- Tl2TeO3 [P21/c]: DFT (r2SCAN) computed least direct gap 2.43 eV
- BiCoO₅As [P1̄, #2]: r2SCAN+U bulk modulus 69 GPa